{"compound": "Y₂IrRh", "space_group": "#225", "method": "DFT (PBEsol)", "phonon-limited resistivity at 300 K [μΩ cm]": 6.2}
{"compound": "Tm₀.₈Ti₀.₂O₁.₆/GaN stack", "method": "DFT (r2SCAN)", "remark": "a learned potential made the glass", "insulator density [g/cm³]": 8.023, "insulator's optical permittivity": 3.973}
{"compound": "KAm(SO₄)₂", "space_group": "#2", "method": "DFT (r2SCAN)", "calculated band gap [eV]": 0.67}
{"compound": "KTa0.5Nb0.5O3/K0.5Na0.5NbO3 on GdScO3(001)", "method": "a dielectric-dependent hybrid with spin–orbit coupling", "hole barrier from the first layer into the second [eV]": -0.114, "calculated first layer's gap [eV]": 3.33, "calculated second layer's gap [eV]": 3.02}
{"compound": "Ba₄PdSi₃", "space_group": "#25", "method": "DFT (r2SCAN)", "colour CIELAB (L*)": 71, "colour CIELAB (a*)": 0.00, "colour CIELAB (b*)": 2, "colour CIELAB (C*)": 2}
{"compound": "CaLaCoO₄", "space_group": "#107", "method": "r2SCAN+U", "energy above hull [meV/atom]": 27, "density [g/cm³]": 5.91}
{"compound": "MgSn(SO₄)₃", "space_group": "#146", "system": "ISPIN = 1", "method": "r2SCANh", "calculated least direct gap [eV]": 5.06, "density [g/cm³]": 3.16, "observed": "MgSn(SO4)3 (rhombohedral): density = 3.2 g/cm³"}
{"compound": "CaBi₂IrO₈", "space_group": "#65", "method": "DFT (r2SCAN)", "states at Fermi level with spin-orbit coupling [per eV per atom]": 0.11}
{"compound": "glassy Y₄₀O₆₀", "system": "C replacing O, site-averaged", "method": "hybrid DFT (HSE06)", "remark": "this method failed its lab check; a learned potential made the glass", "transition level above valence band (-1/-2) [eV]": 3.62, "transition level below conduction band (-1/-2) [eV]": 1.57, "transition level above valence band (+2/0) [eV]": 3.20, "transition level below conduction band (+2/0) [eV]": 2.00, "transition level above valence band (+1/-1) [eV]": 3.47, "transition level below conduction band (+1/-1) [eV]": 1.72}
{"compound": "ZrAu2Al", "space_group": "Fm-3m", "method": "DFT (PBEsol)", "volume [Å³/atom]": 17.7}
{"compound": "ThTa₂O₇", "space_group": "#12", "method": "DFT (r2SCAN)", "electron Frohlich coupling": 2.66, "electron polaron binding [meV]": 203, "electron polaron mass [m_e]": 2.3, "mean longitudinal polar phonon [meV]": 75}
{"compound": "SnP2O7", "space_group": "P21/c", "method": "DFT (r2SCAN)", "electron mass (at 12° from the normal to the ab plane) [m_e]": 0.61, "electron mass (along b) [m_e]": 0.74, "electron mass (at 12° from a) [m_e]": 0.77}
{"compound": "Sr8Ni", "space_group": "Fm-3m", "method": "DFT (r2SCAN)", "elastic constant (C11) [GPa]": 17.5, "elastic constant (C12) [GPa]": 10.7, "elastic constant (C44) [GPa]": 11.4}
{"compound": "La₂CuZnAs₂O₂", "space_group": "#115", "system": "at T = 600 K", "method": "DFT (r2SCAN)", "frequency below which heat is carried (50%) [cm-1]": 62, "frequency below which heat is carried (90%) [cm-1]": 374}
{"compound": "ordered TiI₁.₅Cl₁.₅", "space_group": "#38", "method": "r2SCAN+U+rVV10", "energy above hull [meV/atom]": 49, "density [g/cm³]": 3.81, "formation energy with spin-orbit coupling [eV/atom]": -1.361}
{"compound": "C₄H₂₀MnN₄Te₂", "space_group": "#15", "method": "r2SCAN+rVV10 shifted to the HSE06 gap", "calculated onset above band gap [eV]": 0.22, "onset of direct absorption at 10 per μm [eV]": 4.51, "direct absorption at 589 nm [per μm]": 0.00, "efficiency of an ideal solar cell 0.5 μm thick by direct absorption [%]": 6.8}